First-principles data

tetragonal NiGaCrO₄ in P4₁22, #91 / r2SCAN+U and HSE06 / elastic constant (C11): 344 GPa / elastic constant (C12): 137 GPa / elastic constant (C13): 165 GPa / elastic constant (C33): 311 GPa / elastic constant (C44): 101 GPa / elastic constant (C66): 75.1 GPa
monoclinic Ba₆S₅ in C2/m, #12 / r2SCAN+rVV10 / elastic constant (C46): 9.0 GPa